| Formula | Symmetry | Theory | Result |
|---|---|---|---|
| Fr5Cl2I3 | C2/m | r2SCAN meta-GGA | cell volume V 1097 Å³; number of atoms in the cell 20 |
| Gd2PbGe2 | P4/mbm, tetragonal | r2SCAN meta-GGA | unit cell volume (Z = 2) 244.6 Å³ |